DFT results

crystal & space group & theory & reflectance at a wavelength of 450 nm [%] & reflectance at a wavelength of 550 nm [%] & reflectance at a wavelength of 633 nm [%] & reflectance at a wavelength of 650 nm [%] \\
\hline
PtCaSb & No. 187 & DFT-r2SCAN & 38 & 39 & 36 & 35 \\